First-principles data

According to r2SCAN with HSE06 band edges, a Cr substitutional on Sn in Ca2TiSnSi2O10 in #2 has a number of unpaired electrons (q = +2) of 0.00, a number of unpaired electrons (q = +1) of 1, a number of unpaired electrons (q = 0) of 2 and a number of unpaired electrons (q = -1) of 3.

According to r2SCAN with HSE06 band edges, a missing N atom in CaMg2N2 in #164 has a number of unpaired electrons (q = +3) of 0.00, a number of unpaired electrons (q = +2) of 1, a number of unpaired electrons (q = +1) of 0.00 and a number of unpaired electrons (q = 0) of 1.

At the r2SCAN with HSE06 band edges level, a C substitutional on O in Ba4B2ON4 in #64 shows a number of unpaired electrons (q = +4) of 0.00, a number of unpaired electrons (q = +3) of 1, a number of unpaired electrons (q = +2) of 0.00, a number of unpaired electrons (q = +1) of 3, a number of unpaired electrons (q = 0) of 2 and a number of unpaired electrons (q = -1) of 1.

According to r2SCAN with HSE06 band edges, a missing O atom in Sr6YRh(BO3)6 in #148 (18f (0.01, 0.26, 0.19)) (remark: further charges may be stable) has a number of unpaired electrons (q = +2) of 0.00, a number of unpaired electrons (q = +1) of 1 and a number of unpaired electrons (q = 0) of 0.00.